Computed values

Crystal; Symmetry; Functional; Result
RbLaMnWO6; P21; r2SCAN+U shifted to the HSE06 gap; "refractive index at 589 nm for light polarized along c 2.17; b-axis refractive index at 589 nm 2.23; refractive index at 589 nm for light polarized along a 2.24"
Cu4ZrS4; I-42m; r2SCAN shifted to the HSE06 gap; "ordinary-ray index of refraction at a wavelength of 589 nm 2.99; refractive index at 589 nm for light polarized along c 2.95"
Mg5NpN5; C2/m; r2SCAN shifted to the HSE06 gap; "principal index of refraction at λ = 589 nm with vibration direction 23° from c 2.44; principal refractive index at 589 nm (44° from a) 2.78; refractive index for 589 nm light polarised at an angle of 18° to the b-axis 2.81"
MgCo2Mn2O8; Imm2; r2SCAN+U shifted to the HSE06 gap; "refractive index at 589 nm for light polarized along a 2.39; b-axis refractive index at 589 nm 2.45; refractive index at 589 nm for light polarized along c 2.45"